[r2SCAN] Y2ScPtAu2In3 [Amm2, #38]: electric field gradient Vzz at Y = -2.01 ×10²¹ V/m², ηQ(Y) = 0.68, electric field gradient Vzz at Sc = -1.04 ×10²¹ V/m², ηQ(Sc) = 0.40, abs(CQ) for Sc = 5.54 MHz, highest ν_NQR(Sc) = 1.17 MHz
[r²SCAN+rVV10] Sr2InSbP [P21/m, #11]: electric field gradient Vzz at In = -11.7 ×10²¹ V/m², ηQ(In) = 0.47, abs(CQ) for In = 218 MHz, highest ν_NQR(In) = 35.6 MHz, electric field gradient Vzz at Sb = -17.6 ×10²¹ V/m², ηQ(Sb) = 0.06